AM05 predicts that W3V2TaC3 [No. 156] (remark: doubtful: it includes the strain energy of another functional's geometry) has a ΔHf of -0.36 eV atom⁻¹. r²SCAN predicts that Cu2Pt6Ni [No. 69] has a ΔHf of -0.11 eV atom⁻¹.